DFT-r2SCAN predicts that orthorhombic SrCuO2 has a distance to the next valence band of its spin of 0.23 eV.